* NbRb2Se6Ta [Cm, No. 8]: r²SCAN+rVV10 unit-cell volume 567.2 Å³, number of formula units Z 2
* Al2Ge [I4/mmm, No. 139]: DFT-r2SCAN unit-cell volume (6 atoms) 100.8 Å³, volume per atom 16.80 Å³
* C40 CrSi2 [P6_222, No. 180]: revTPSS unit-cell volume 104.0 Å³, number of atoms in the cell 9
* AlAs2NSb2 [P3m1, No. 156]: r²SCAN+SOC unit-cell volume 145.2 Å³, number of formula units Z 1
* Co3CuPt4 [P4/mmm, No. 123]: r²SCAN+rVV10 unit-cell volume 105.7 Å³, number of atoms in the cell 8
* ordered Hg0.75Zn0.25S [I-42m, No. 121]: DFT-HSE06 unit-cell volume (16 atoms) 388.6 Å³
* AgSScSe2Sr [Cmcm, No. 63]: BLYP unit-cell volume (24 atoms) 602.3 Å³, volume per atom 25.10 Å³
* Ca4SiIBr3 [P-43m]: DFT (LDA) unit-cell volume (9 atoms) 315.8 Å³, volume per atom 35.09 Å³
* Be3CoTi [P4/mmm, No. 123]: DFT-r2SCAN unit-cell volume 101.0 Å³, number of atoms in the cell 10, volume per atom 10.10 Å³
* AlCo2Zr6 [Immm, No. 71]: DFT-r2SCAN unit-cell volume (36 atoms) 708.8 Å³, volume per atom 19.69 Å³
* CaH6KLu [P-6m2, No. 187]: DFT-PBEsol unit-cell volume 102.6 Å³, number of atoms in the cell 9, volume per atom 11.40 Å³
* CeMnNa2S4 [Imma, No. 74]: DFT-r2SCAN unit-cell volume 687.4 Å³, number of atoms in the cell 32
* LaNiAl [P-62m]: vdW-DF2 unit-cell volume 197.8 Å³, number of formula units Z 3
* LaO12Sr3Ta3 [R3m, No. 160]: AM05 unit-cell volume (hexagonal axes) 740.4 Å³, number of formula units Z 3
* cubic Co3O4: DFT-PBE (remark: doubtful) unit-cell volume 518.4 Å³, number of formula units Z 8
* α-NiS [P63/mmc]: LAK unit-cell volume 60.32 Å³, number of atoms in the cell 4
* Ga [R-3m, No. 166]: MS-PBEl unit-cell volume (hexagonal axes, 36 atoms) 796.9 Å³
* C22H40N6NiO2 [P-1, No. 2]: r²SCAN+rVV10 unit-cell volume (Z = 1) 548.8 Å³, volume per atom 7.730 Å³
* MoPt2Ti [Pmmm, No. 47]: DFT-r2SCAN unit-cell volume 60.56 Å³, number of formula units Z 1
* InO6V3 [R3, No. 146]: PW91 unit-cell volume (hexagonal axes, Z = 3) 676.0 Å³
* Fe3Ni8Pt [Pmmm, No. 47]: DFT-PBEsol unit-cell volume (12 atoms) 132.6 Å³
* Cr8O32Pb7Pt [P1, No. 1]: DFT-r2SCAN unit-cell volume 711.8 Å³, number of atoms in the cell 48
* D022 Al3Nb: DFT-PBEsol unit-cell volume 125.5 Å³, number of formula units Z 2
* LaTe [P6_3/mmc, No. 194]: DFT-r2SCAN unit-cell volume (Z = 2) 139.9 Å³
* DyCl3 [Cmcm]: r²SCAN+rVV10 unit-cell volume (Z = 4) 375.4 Å³
* Ga12Sn3Sb6TeS2 [Fmm2]: DFT-r2SCAN unit-cell volume 2671 Å³, number of atoms in the cell 96, volume per atom 27.82 Å³
* Ba2Pd2Pt2Sb3 [I-4m2, No. 119]: vdW-DF2 unit-cell volume (Z = 2) 526.6 Å³, volume per atom 29.25 Å³
* InRh2Ti [I4/mmm, No. 139]: DFT-r2SCAN unit-cell volume 123.8 Å³, number of formula units Z 2, volume per atom 15.47 Å³
* GaSb: PET-OMAD-S (machine-learned potential) unit-cell volume (8 atoms) 228.1 Å³, volume per atom 28.51 Å³
* Hf2Ta2CN3 [Cmmm]: GAM unit-cell volume (16 atoms) 181.9 Å³
* CaV2O6 [C2/m]: DFT-r2SCAN unit-cell volume 255.7 Å³, number of formula units Z 2, volume per atom 14.21 Å³
* NaCu2TaS4 [Ama2]: DFT-PBE unit-cell volume 833.6 Å³, number of atoms in the cell 32